Computed values

tetragonal TaPd₈ (space group I4/mmm, #139)
functional: PET-MAD-S 1.6 (machine-learned potential)
cell volume: 272.4 Å³
number of formula units Z: 2

tetragonal NbZrCu₂ (space group P4mm, #99)
functional: DFT (LDA)
cell volume V: 61.27 Å³
number of atoms in the cell: 4

orthorhombic HfTiNb₆ (space group Cmmm, #65)
functional: MACE-MPA-0 (machine-learned potential)
volume of the unit cell: 297.0 Å³
number of formula units Z: 2

cubic CsRbNaScF₆ (space group F4̄3m, #216)
functional: DFT-PBE
volume of the conventional unit cell: 699.2 Å³
number of atoms in the cell: 40
volume per atom: 17.48 Å³